Computed values

formula, space group, method, computed least direct gap with spin-orbit coupling [eV]
AlTaO4, C2/m, r2SCAN, 4.96
Rb2PdI2Cl4, No. 139, r²SCAN+rVV10, 0.84
KPbAlCl6, No. 149, r²SCAN+rVV10, 3.85
K2PtAs2Se6, No. 147, r²SCAN+rVV10, 1.22